Formula  Space group  Method  Remark  Result
Ga₄NAs₃  Pmm2  r2SCAN meta-GGA  doubtful: the result may have an error that comes from the set-up or the analysis  mean distance from the Ga site to its first shell of neighbours 2.236 Å
CrTa₃(PO₄)₆  R3  r2SCAN+U  -  energy above hull 0.0 meV/atom; density 4.07 g/cm³; formation energy with spin-orbit coupling -2.756 eV/atom
RbTcO₂F₄  P4̄2₁m  HSE06 hybrid DFT  -  calculated band gap 4.2 eV
La₂WO₆  Pbca  HSE06 hybrid DFT  -  calculated least direct gap 4.39 eV; calculated band gap with spin-orbit coupling 4.36 eV; calculated least direct gap with spin-orbit coupling 4.36 eV